Simulation summary

Cs2Hg3S4 (space group Ibam) by r2SCAN0 → unit-cell volume 1073 Å³, number of formula units Z 4, volume per atom 29.81 Å³
A15 Nb3Au by PBEsol → cell volume V 140.0 Å³, number of atoms in the cell 8
MoCrN (space group P4/nmm) by SCAN → unit-cell volume 63.01 Å³, number of atoms in the cell 6
Li4ZrS4 (space group I-42m) by WC → cell volume V 388.2 Å³, number of formula units Z 2
K5AuI4 (space group C2/m) by r2SCAN+rVV10 → cell volume V 830.8 Å³, number of atoms in the cell 20
InSe2 (space group P-3m1) by rev-vdW-DF2 → volume of the unit cell 74.01 Å³, number of formula units Z 1, volume per atom 24.67 Å³
Cs2NaAlF6 (space group Fm-3m) by PET-MAD-S 1.6 (machine-learned potential) → unit cell volume 633.4 Å³, number of formula units Z 4, volume per atom 15.83 Å³
CSe2 (space group Pnma) by rVV10 → volume of the unit cell (12 atoms) 337.5 Å³